| Crystal | Symmetry | Functional | Density of states within about 0.2 eV of the Fermi energy [states/eV per atom] | Mean magnitude of the group velocity on the Fermi surface [10⁵ m/s] | Isotropic shear modulus μ (Hill approximation) [GPa] | Young's modulus E in the Hill approximation [GPa] | Orientationally averaged unscreened plasma frequency [eV] | ⟨ρλ⟩ (orientational average) [10⁻¹⁶ Ω m²] |
|---|---|---|---|---|---|---|---|---|
| WTiC2 | Pmm2, #25 | r2SCAN | 0.697 | 2.834 | 134.5 | 348.4 | 4.285 | 9.737 |